Simulation summary

At the PBEsol+SOC level, monoclinic Ca2NiRuZn (Cm) shows a magnetic moment per atom of 0.13 μB per atom. At the DFT (r2SCAN) level, monoclinic CaNp2O8Sr (P2/c) shows a magnetic moment per atom of 0.00 μB per atom. At the DFT (r2SCAN) level, hexagonal CdPrRbS3 (P63mc) (remark: 4f moments left out) shows a magnetic moment per atom of 0.00 μB per atom. At the r²SCAN+rVV10 level, triclinic Ag5Cl12Hg (P-1) shows a magnetic moment per atom of 0.00 μB per atom. According to DFT (r2SCAN), orthorhombic La3SiSn (Cmmm) has a magnetic moment per atom of 0.00 μB per atom. At the hybrid DFT (HSE06) level, orthorhombic MoN2Zr (Pnma) shows a magnetic moment per atom of 0.00 μB per atom. According to HSEsol, rhombohedral Al2CoCu4 (R-3m) has a magnetic moment per atom of 0.24 μB per atom. According to DFT (r2SCAN), orthorhombic InV5 (Cmmm) has a magnetic moment per atom of 0.00 μB per atom. According to r²SCAN+rVV10, trigonal KLa2Te3 (P-3m1) has a magnetic moment per atom of 0.00 μB per atom. At the DFT (r2SCAN) level, rhombohedral C3Ga2Hf5 (R-3m) shows a magnetic moment per atom of 0.00 μB per atom. According to DFT (r2SCAN), monoclinic AlBHfO5 (C2/c) has a magnetic moment per atom of 0.00 μB per atom. At the r²SCAN+rVV10 level, monoclinic EuGe2K4Se6 (C2) shows a magnetic moment per atom of 0.54 μB per atom. At the DFT (r2SCAN) level, orthorhombic MgNb8O14 (Pbam) shows a magnetic moment per atom of 0.00 μB per atom. At the r²SCAN+U level, monoclinic GeKNpO5 (C2/c) shows a magnetic moment per atom of 0.00 μB per atom. At the r²SCAN+rVV10 level, orthorhombic BiGaLa4O (Cmcm) shows a magnetic moment per atom of 0.21 μB per atom. According to r²SCAN+U, Cr2O3 (R-3c) has a magnetic moment per atom of 0.00 μB per atom. According to r²SCAN+rVV10, orthorhombic AsPZn3 (Pmm2) has a magnetic moment per atom of 0.00 μB per atom. At the HSEsol level, monoclinic AsBe8Sb15Si8 (C2) shows a magnetic moment per atom of 0.00 μB per atom. According to r²SCAN+rVV10, BaSiN2 (Cmce) has a magnetic moment per atom of 0.00 μB per atom. According to r²SCAN+U, triclinic Al2MgO6V (P1) has a magnetic moment per atom of 0.10 μB per atom. At the DFT (PBEsol) level, ferberite (iron(II) tungstate) (P2/c) (+2.25% (001) biaxial strain) shows a magnetic moment per atom of 0.67 μB per atom. According to DFT (r2SCAN), tetragonal CaCu2La2Sb4Zn (I-42d) has a magnetic moment per atom of 0.00 μB per atom. According to DFT (r2SCAN), orthorhombic AlCr5Rh6 (Immm) has a magnetic moment per atom of 0.00 μB per atom. According to DFT (r2SCAN), rhombohedral Gd7O12 (R-3) has a magnetic moment per atom of 2.42 μB per atom. At the DFT (r2SCAN) level, monoclinic ZnNpF6·3H2O (C2/c) shows a magnetic moment per atom of 0.00 μB per atom. According to DFT (r2SCAN), tetragonal HfIn5Ti4 (P4/mmm) has a magnetic moment per atom of 0.00 μB per atom. According to PBEsol+SOC, Fe5Ni2 (C2/m) has a magnetic moment per atom of 1.96 μB per atom. According to DFT (r2SCAN), cubic Ca3Ni4Sn4 (I-43m) has a magnetic moment per atom of 0.13 μB per atom. According to hybrid DFT (HSE06), cubic CoCu3Nb4Ti4W4 (P-43m) has a magnetic moment per atom of 0.11 μB per atom. At the DFT (PBEsol) level, rhombohedral lead metaniobate (R3m) shows a magnetic moment per atom of 0.00 μB per atom. According to r²SCAN+rVV10, triclinic Cl6Cu2Rb2Tl (P-1) has a magnetic moment per atom of 0.09 μB per atom. According to r²SCAN+rVV10, orthorhombic Mg2Se4Sn (Cmmm) has a magnetic moment per atom of 0.00 μB per atom.